* Mn(C4H4N2)2(SeCN)2 [C2/m, #12]: r²SCAN+rVV10 band-gap shift per unit pressure -148 meV/GPa, computed dE_g/d ln V 2.25 eV, computed V(∂Eg^dir/∂V) 2.29 eV, d ln M/d ln V -0.03, K 15.2 GPa
* CaCuScTe3 [P21/m, #11]: r²SCAN+rVV10 band-gap shift per unit pressure -32.7 meV/GPa, computed dE_g/d ln V 1.45 eV, computed V(∂Eg^dir/∂V) 0.76 eV, K 44.4 GPa
* ZrCoBi [F-43m]: r²SCAN band-gap shift per unit pressure 5.6 meV/GPa, computed dE_g/d ln V -0.73 eV, computed V(∂Eg^dir/∂V) -2.54 eV, K 131 GPa
* Na4TeO5 [P-1, #2]: r²SCAN band-gap shift per unit pressure 61.9 meV/GPa, computed dE_g/d ln V -4.03 eV, computed V(∂Eg^dir/∂V) -4.24 eV, K 65.1 GPa
* Bi2MnFeO6 [P1, #1]: r²SCAN+U band-gap shift per unit pressure -41.1 meV/GPa, computed dE_g/d ln V 3.75 eV, computed V(∂Eg^dir/∂V) 2.11 eV, d ln M/d ln V 0.18, K 91.3 GPa
* BiPtF7 [P21/c, #14]: r²SCAN band-gap shift per unit pressure 23.8 meV/GPa, computed dE_g/d ln V -1.08 eV, computed V(∂Eg^dir/∂V) -2.56 eV, K 45.5 GPa
* Li2CaGeO4 [I-42m]: r²SCAN band-gap shift per unit pressure 46.6 meV/GPa, computed dE_g/d ln V -4.01 eV, computed V(∂Eg^dir/∂V) -4.86 eV, K 85.9 GPa
* BaIn2Te2S2 [Cccm, #66]: r²SCAN+rVV10 band-gap shift per unit pressure -28.1 meV/GPa, computed dE_g/d ln V 0.78 eV, computed V(∂Eg^dir/∂V) -0.77 eV, K 27.7 GPa